NaGa2 [I4/mmm] was studied in MACE-MPA-0 (machine-learned potential) (remark: doubtful: it relaxed to a cell whose proportions differ from the given one's by over 8%), where its cell volume V (Z = 2) equals 125.7 Å³ and its volume per atom equals 20.96 Å³.

In3V2 [#12] was studied in r2SCAN meta-GGA, where its cell volume V (10 atoms) equals 191.0 Å³ and its volume per atom equals 19.10 Å³.

Sn3Ge [P3m1] was studied in TPSS (remark: doubtful), where its cell volume V equals 131.2 Å³, its number of formula units Z equals 1 and its volume per atom equals 32.80 Å³.

Within r2SCAN meta-GGA, Hf5Sb4 [#87] is found to have a cell volume V (Z = 2) of 454.7 Å³.

CrMoO6 [P4/mmm] was studied in PET-MAD-S 1.6 (machine-learned potential), where its cell volume V equals 101.4 Å³, its number of formula units Z equals 1 and its volume per atom equals 12.68 Å³.

Ga4SeTe5 [#8] was studied in DFT-LDA, where its cell volume V equals 568.4 Å³, its number of formula units Z equals 2 and its volume per atom equals 28.42 Å³.

Within r2SCAN meta-GGA, C7KN7Pt3 [#20] is found to have a cell volume V (72 atoms) of 1352 Å³ and a volume per atom of 18.78 Å³.

Ag6As2Ba [#123] was studied in r2SCAN meta-GGA, where its cell volume V (Z = 1) equals 189.5 Å³ and its volume per atom equals 21.06 Å³.